Calculated properties

Crystal; Symmetry; Theory; Result; measured
MgSiF6·6H2O; P21/c; r2SCAN+rVV10 shifted to the HSE06 gap; "static refractive index n(0) 1.36; ε_inf 1.86; refractive index n (λ = 589 nm) 1.37; Δn (long-wavelength limit) 0.021; birefringence at 589 nm 0.021; Abbe number 110"; MgSiF6(H2O)6 (trigonal): refractive index 1.3439 (at 589 nm, anisotropic crystal)
Ba2ZnMoO6; Fm-3m; r²SCAN; "ω_max 779 1/cm; average phonon frequency 297 1/cm; Debye temperature Θ_D based on the mean phonon frequency ⟨ω⟩ 569 K; largest phonon band gap 95 1/cm; ZPE 55.2 meV per atom; constant-volume specific heat capacity at 298 K 0.384 J/(g K)"; -
CaNiCo2O6; Cm; r2SCANh; E_g (r2SCANh) 2.25 eV; -
MgPdAu; Cm; r²SCAN; formation energy -0.6 eV atom⁻¹; -
LiTlRuBr6; P312; r2SCAN+rVV10; Ru spin moment magnitude (with SOC) 1.27 Bohr magnetons; -
MgZrIrPt; I-4m2; r²SCAN; "bare conduction-electron plasma energy E_p 4.97 eV; minimum principal-axis bare plasma energy ħω_p,min 2.22 eV; first (lowest) plasmon energy 13.67 eV; Q_LSP (−ε′/ε″) at 633 nm 0.19; absorptance averaged over the solar spectrum in the opaque limit 39 %; luminous transmittance T_lum for a 10 nm thin film 27 %"; -
NaInF3; C2/m; r²SCAN; "avg. Bader vol. (Na) 8.4 Å^3; avg. Bader vol. (In) 17.1 Å^3; avg. Bader vol. (F) 16.5 Å^3"; -
HgZnPb2Bi4; I-4; r²SCAN; volume per atom 38 A^3/atom; -